ZnBaS2 (space group R-3m) was studied in DFT-PBEsol, where its C13 equals 25.89 GPa, its C33 equals 65.01 GPa, its C44 equals 0.55 GPa and its isotropic Poisson ratio (VRH) equals 0.448.
Hf2MoS6 (space group R-3) was studied in rVV10, where its C13 equals 14.48 GPa, its C33 equals 47.77 GPa, its C44 equals 12.43 GPa, its highest spin magnetic moment among all atomic sites equals 1.387 μ_B and its isotropic Poisson ratio (VRH) equals 0.239.